Calculated properties

[r2SCAN with spin–orbit coupling] Mg3CaO4 [Pmmm], free holes: peak τ-scaled power factor σS²/τ at 300 K under the constraint abs(S) ≥ 100 μV K⁻¹ = 13 ×10¹⁰ W/(m K² s)